First-principles data

Q: What does r2SCAN give for ZrTa2Al (space group P4mm, #99)?
A: The plasma frequency is 4.15 eV, the Fermi-surface rms average of vF is 4.21 ×10⁵ m/s, the ρλ is 12.5 ×10⁻¹⁶ Ω m², the ħω_p,min is 3.45 eV, the highest plasma frequency ωp in any direction is 4.46 eV and the ρλ along the most favorable axis is 11.1 ×10⁻¹⁶ Ω m².

Task: estimate the r2SCAN result for CaPtGaSn (space group C2/m).
Answer: plasma frequency 4.43 eV, Fermi-surface rms average of vF 7.35 ×10⁵ m/s, ρλ 19.6 ×10⁻¹⁶ Ω m², ħω_p,min 3.89 eV, highest plasma frequency ωp in any direction 5.18 eV and ρλ along the most favorable axis 14.7 ×10⁻¹⁶ Ω m²

Q: What does r²SCAN+rVV10 give for Bi4CuTe7 (space group P-3m1, #164)?
A: The plasma frequency is 1.60 eV, the Fermi-surface rms average of vF is 2.40 ×10⁵ m/s, the ρλ is 51.3 ×10⁻¹⁶ Ω m², the ħω_p,min is 0.94 eV, the highest plasma frequency ωp in any direction is 1.84 eV and the ρλ along the most favorable axis is 40.1 ×10⁻¹⁶ Ω m².

Task: estimate the r2SCAN result for CaLaIn2 (space group P4/mmm, #123).
Answer: plasma frequency 4.21 eV, Fermi-surface rms average of vF 6.12 ×10⁵ m/s, ρλ 17.9 ×10⁻¹⁶ Ω m², ħω_p,min 4.14 eV, highest plasma frequency ωp in any direction 4.36 eV and ρλ along the most favorable axis 15.4 ×10⁻¹⁶ Ω m²